DFT results

| Compound | Space group | Theory | Volume [Å³/atom] |
|---|---|---|---|
| aluminum chromium selenide (Al$_2$CrSe$_4$) | I-4 | r²SCAN | 25.4 |